Task: estimate the r2SCAN result for AgRhIrO6 (P-31c).
Answer: total magnetic moment 0.00 μB per formula unit